First-principles data

tetragonal Pd2Zr2Sc [P4/mbm, tetragonal] was studied in r²SCAN, where its average Bader charge of Sc equals 1.19 e, its average Bader charge of Zr equals 1.32 e and its average Bader charge of Pd equals -1.92 e.
Within r²SCAN, tetragonal Zn4Au3PdBa2 [P-4m2, tetragonal] is found to have an average Bader charge of Ba of 1.32 e, an average Bader charge of Pd of -0.68 e, an average Bader charge of Au of -1.00 e and an average Bader charge of Zn of 0.26 e.
triclinic C9H19O5P [P-1, triclinic] was studied in r2SCAN+rVV10, where its average Bader charge of C equals 0.00 e, its average Bader charge of H equals 0.18 e, its average Bader charge of P equals 3.20 e and its average Bader charge of O equals -1.33 e.
Within r²SCAN, Ni5PdPt6 [Immm] is found to have an average Bader charge of Ni of 0.45 e, an average Bader charge of Pd of 0.03 e and an average Bader charge of Pt of -0.38 e.
hexagonal Ir2TiBa3O9 [P63/mmc, hexagonal] was studied in r²SCAN, where its average Bader charge of Ba equals 1.61 e, its average Bader charge of Ti equals 2.29 e, its average Bader charge of Ir equals 1.69 e and its average Bader charge of O equals -1.17 e.
Within r2SCAN+rVV10, trigonal ScZnRbCl6 [P-31c, trigonal] is found to have an average Bader charge of Rb of 0.89 e, an average Bader charge of Zn of 1.24 e, an average Bader charge of Sc of 2.03 e and an average Bader charge of Cl of -0.69 e.
trigonal Mn2CaSb2 [P-3m1, trigonal] was studied in r2SCAN+rVV10, where its average Bader charge of Ca equals 1.43 e, its average Bader charge of Mn equals 0.73 e and its average Bader charge of Sb equals -1.45 e.
BaCaZn4 [Immm] was studied in r²SCAN, where its average Bader charge of Ba equals 1.13 e, its average Bader charge of Ca equals 1.40 e and its average Bader charge of Zn equals -0.63 e.
trigonal MgRaPH [P3m1, trigonal] was studied in r²SCAN, where its average Bader charge of Ra equals 1.40 e, its average Bader charge of Mg equals 1.58 e, its average Bader charge of P equals -2.18 e and its average Bader charge of H equals -0.80 e.
Within r²SCAN, monoclinic ZrYNaS4 [P2/m, monoclinic] is found to have an average Bader charge of Na of 0.88 e, an average Bader charge of Y of 2.00 e, an average Bader charge of Zr of 2.22 e and an average Bader charge of S of -1.27 e.
triclinic C14H28CuN2O12S2 [P-1, triclinic] was studied in r2SCAN+rVV10, where its average Bader charge of N equals -1.17 e, its average Bader charge of H equals 0.33 e, its average Bader charge of Cu equals 1.33 e, its average Bader charge of C equals 0.01 e, its average Bader charge of O equals -1.36 e and its average Bader charge of S equals 4.06 e.
Within r²SCAN, orthorhombic Sn2GaPd3 [Cmcm, orthorhombic] is found to have an average Bader charge of Pd of -0.60 e, an average Bader charge of Ga of 0.56 e and an average Bader charge of Sn of 0.63 e.
trigonal SnY2I2 [P-3m1, trigonal] was studied in r2SCAN+rVV10, where its average Bader charge of Y equals 1.75 e, its average Bader charge of Sn equals -2.02 e and its average Bader charge of I equals -0.74 e.
tetragonal Sc2Sr2Ge2O [I4/mmm, tetragonal] was studied in r²SCAN, where its average Bader charge of Sr equals 1.34 e, its average Bader charge of Sc equals 1.61 e, its average Bader charge of Ge equals -2.20 e and its average Bader charge of O equals -1.50 e.
Within r2SCAN+U, DyCrTeO6 [P-31c] is found to have an average Bader charge of Dy of 2.33 e, an average Bader charge of Cr of 1.89 e, an average Bader charge of Te of 3.44 e and an average Bader charge of O of -1.28 e.
Within r²SCAN, tetragonal ZnTi2ScN [P4/mmm, tetragonal] is found to have an average Bader charge of Sc of 1.49 e, an average Bader charge of Ti of 1.18 e, an average Bader charge of Zn of -1.76 e and an average Bader charge of N of -2.08 e.
tetragonal PtRh6Ru [P4/mmm, tetragonal] was studied in r²SCAN, where its average Bader charge of Ru equals 0.24 e, its average Bader charge of Rh equals 0.02 e and its average Bader charge of Pt equals -0.34 e.
Mg15Fe [P-6m2] was studied in r²SCAN, where its average Bader charge of Fe equals -4.61 e.
orthorhombic TiPb2O4 [Pnma, orthorhombic] was studied in r²SCAN, where its average Bader charge of Pb equals 1.41 e, its average Bader charge of Ti equals 2.16 e and its average Bader charge of O equals -1.25 e.
Within r²SCAN, trigonal Cs3As5O9 [P31m, trigonal] is found to have an average Bader charge of Cs of 0.89 e, an average Bader charge of As of 1.71 e and an average Bader charge of O of -1.25 e.
monoclinic WTa2Se6 [C2/m, monoclinic] was studied in r2SCAN+rVV10, where its average Bader charge of Ta equals 1.75 e, its average Bader charge of W equals 0.95 e and its average Bader charge of Se equals -0.74 e.
Within r²SCAN, SrCa2Mg [P4mm] is found to have an average Bader charge of Sr of 1.03 e, an average Bader charge of Ca of 0.38 e and an average Bader charge of Mg of -1.79 e.
CsSr2TaO5 [Immm] was studied in r²SCAN, where its average Bader charge of Cs equals 0.81 e, its average Bader charge of Sr equals 1.59 e, its average Bader charge of Ta equals 2.96 e and its average Bader charge of O equals -1.39 e.
Within r²SCAN, Ca2Ni4InSb3 [P-4m2] is found to have an average Bader charge of Ca of 1.41 e, an average Bader charge of Ni of -0.43 e, an average Bader charge of In of 0.17 e and an average Bader charge of Sb of -0.42 e.
monoclinic NaLuSe2O8 [C2/m, monoclinic] was studied in r²SCAN, where its average Bader charge of Na equals 0.91 e, its average Bader charge of Lu equals 2.32 e, its average Bader charge of Se equals 3.02 e and its average Bader charge of O equals -1.16 e.
Within r²SCAN, CrPd4Cu [P4/mmm] is found to have an average Bader charge of Cr of 0.88 e, an average Bader charge of Pd of -0.29 e and an average Bader charge of Cu of 0.26 e.
Within r2SCAN+U, FeCr2TiO6 [P1] is found to have an average Bader charge of Fe of 1.49 e, an average Bader charge of Cr of 1.87 e, an average Bader charge of Ti of 2.35 e and an average Bader charge of O of -1.27 e.
Within r²SCAN, monoclinic CdBO3H [P21/c, monoclinic] is found to have an average Bader charge of Cd of 1.41 e, an average Bader charge of H of 0.64 e, an average Bader charge of B of 2.41 e and an average Bader charge of O of -1.49 e.
TaNi2Pt [Cmcm] was studied in r²SCAN, where its average Bader charge of Ta equals 1.58 e, its average Bader charge of Ni equals -0.22 e and its average Bader charge of Pt equals -1.14 e.
Within r²SCAN, monoclinic Nb4Ti2C3As3 [C2/c, monoclinic] is found to have an average Bader charge of Ti of 1.57 e, an average Bader charge of Nb of 1.51 e, an average Bader charge of C of -1.91 e and an average Bader charge of As of -1.15 e.
Within r2SCAN+U, orthorhombic chromium monoxide [Cccm, orthorhombic] is found to have an average Bader charge of Cr of 1.35 e and an average Bader charge of O of -1.35 e.
Within r²SCAN, HfSb [Cmcm] is found to have an average Bader charge of Hf of 1.24 e and an average Bader charge of Sb of -1.24 e.